DFT results

Crystal  Symmetry  Theory  Unit cell volume (20 atoms) [Å³]
Sn₂Pb₃S₄Se  I4mm  PET-OMAD-S (machine-learned potential)  508.4